## PbPuV₂O₈ (No. 12)
r²SCAN+U results
Pb 6s orbital occupancy per atom: 1.9
normalized first moment of the occupied Pb 6s projected density of states about the VBM: -5.40 eV
Pb 6p orbital occupancy per atom: 0.7
normalized first moment of the occupied Pb 6p projected density of states about the VBM: -3.60 eV
Pu 6d orbital occupancy per atom: 1.3
normalized first moment of the occupied Pu 6d projected density of states about the VBM: -3.75 eV

## CaFeP₂O₇ (No. 2)
r²SCAN+U results
ΔEf: -2.65 eV atom⁻¹

## stannite copper cadmium tin selenide, point defect Vac(Sn)
r²SCAN with HSE06 band edges results
trap level Et − Ev (1+/2+): 0.33 eV
trap depth Ec − Et (1+/2+): 0.28 eV

## TlCuSnTe3 (P21/m)
r²SCAN+rVV10 results
Tl 6s orbital occupancy per atom: 1.9
DOS-weighted average of E − EF over occupied Tl 6s states: -5.14 eV
Tl 6p orbital occupancy per atom: 1.2
Cu 3d orbital occupancy per atom: 9.8
DOS-weighted average of E − EF over occupied Cu 3d states: -2.57 eV
Sn 5s orbital occupancy per atom: 1.5

## PbSn₃SeS₃ (No. 38)
PET-OMat-S (machine-learned potential) results
highest Gamma-point phonon wavenumber of the calculated cell: 211.1 cm⁻¹

## FeV₂O₆ (No. 14)
r²SCAN+U results
Bader partial charge averaged over Fe sites: 1.97 e
Bader partial charge averaged over V sites: 2.31 e
Bader partial charge averaged over O sites: -1.10 e

## MgAgAl4 (C2/m)
r²SCAN results
Al–Al nearest-neighbor distance: 2.83 angstrom
minimum Ag–Al interatomic distance: 2.84 angstrom
minimum Mg–Ag interatomic distance: 2.88 angstrom

## Ba₂CuUO₆ (No. 139)
r²SCAN results
magnetization M: 0.00 Bohr magnetons per atom

## xenon (No. 225), initial structure: fcc
DD-RSH-CAM results
calculated Eg: 10.31 eV
expt.: Xe (solid, Fm-3m): band gap 9.32 eV (4.2 K, exciton absorption series limit)

## PbZr₃O₈ (No. 121)
r²SCAN results
wavenumber of the most intense Raman band: 671 cm⁻¹
percentage contribution of the strongest mode to the total integrated Raman intensity: 30
Raman efficiency of the strongest peak: 890 ×10⁻⁹ per cm per sr
sum of the scattering efficiencies of all Raman lines: 2900 ×10⁻⁹ per cm per sr
Tr(ε∞)/3: 5.50

## Mn₂Fe₃Cr(PO₄)₆ (No. 1), (101̄) surface plane
r²SCAN results
surface energy per unit area: 0.66 J/m^2

## D1a MoNi₄, (231) surface plane, spin-restricted
r²SCAN results
surface energy per unit area: 2.74 J/m^2

## Ca6Ge8SbO24 (C2)
r²SCAN results
magnetization M: 0.00 Bohr magnetons per atom

## Pd₂AuBi (No. 123)
r²SCAN results
bandgap calculated with spin–orbit coupling (SOC): 0.00 eV

## Nb₃Ru₂Mo (No. 38)
GGA-PBEsol results
atomic volume: 15.7 Å3/atom

## La₃Ir (No. 62), (100) surface plane, t_film = 3.7 Å
HSEsol+SOC results
E_vac − EF: 2.56 eV

## Pr₂Ni₇ (No. 166)
r²SCAN results
Pr 5d orbital occupancy per atom: 2.6
DOS-weighted average of E − EF over occupied Pr 5d states: -2.73 eV
Ni 3d orbital occupancy per atom: 8.8
DOS-weighted average of E − EF over occupied Ni 3d states: -1.87 eV

## FeV₃Sb₂(PO₄)₆ (No. 1)
r²SCAN+U results
unsigned on-site spin magnetic moment (Fe, w/ SOC): 3.93 μ_B
unsigned on-site spin magnetic moment (V, w/ SOC): 1.53 μ_B
net spin magnetic moment including spin–orbit interaction: 3.00 μB per formula unit

## YCuAu4Ga2 (R-3m)
r²SCAN results
density of states at the Fermi level: 0.32 per eV per atom

## CrThS₃ (No. 62)
r²SCAN results
shear modulus μ: 39.3 GPa
elastic modulus (E): 101 GPa
Poisson's ratio σ: 0.29
mass density: 6.07 g cm⁻³
K: 77.5 GPa
universal anisotropy factor AU: 0.38

## InMo2N3 (P21)
r²SCAN+rVV10 results
atomic volume: 12.5 Å3/atom

## ThAu₂P₂ (No. 164)
HSE results
calculated smallest direct band-gap energy Eg,dir: 1.06 eV
bandgap calculated with spin–orbit coupling (SOC): 0.42 eV
calculated Eg^dir (with SOC): 0.94 eV

## ThReI (No. 166)
r²SCAN+rVV10 results
density of states at the Fermi level: 0.52 per eV per atom

## Mg2CdZn2Te5 (I-4m2), electrons
HSE06 + SOC results
S at carrier concentration 1e+18 cm⁻³ and T = 300 K: -251 μV/K
S at carrier concentration 1e+19 cm⁻³ and T = 300 K: -92 μV/K
S at carrier concentration 1e+20 cm⁻³ and T = 300 K: -23 μV/K

## ordered MgSn₀.₅Ge₀.₅P₂ (No. 82), (101) surface plane, terminated by a half-occupied layer of P over Mg, P and Sn, from the bulk band edges
r²SCAN results
surface electron affinity: 3.09 eV

## WNiSi, (001) film, about 10 Å thick (on the ordered crystal's own axes), with Mo for the outermost W
r²SCAN results
calculated Eg: 0.00 eV

## CaCuF₆ (No. 2)
r²SCAN and HSE06 results
position of the strongest infrared absorption band: 451 cm⁻¹
band strength A of the most intense IR absorption: 442 km/mol
sum of IR intensities: 1813 km/mol
largest ωLO among the polar modes: 695 cm⁻¹

## C₇H₄N₂O₂S₂ (No. 14)
r²SCAN+rVV10 shifted to the HSE06 gap results
photon energy hν at the 1 per micron onset of direct absorption: 3.00 eV
calculated E_onset − Eg: 0.05 eV
photon energy hν at the 10 per micron onset of direct absorption: 3.00 eV
direct contribution to the absorption coefficient at 589 nm: 0.00 per μm
ideal PCE at 0.5 μm absorber thickness (direct transitions only): 4.5 %

## Ag₂MgNiF₆ (No. 225)
r²SCAN+U results
asymptotic Curie temperature: -5.0 K

## NiRhTaO₆ (No. 102), absolute temperature 600 K
r²SCAN+U results
a-axis lattice thermal conductivity: 3.0 W m⁻¹ K⁻¹
κL along b: 3.0 W m⁻¹ K⁻¹
κL along c: 3.4 W m⁻¹ K⁻¹

## MgCo₂SbO₆ (No. 146)
r²SCAN+U results
remark: without LO-TO splitting
maximum zone-center phonon frequency (no LO-TO splitting): 684 cm⁻¹

## rhombohedral Cr2Se3 (R-3), -3% biaxial strain in the (0001) plane
HSE results
magnetization M: 1.20 Bohr magnetons per atom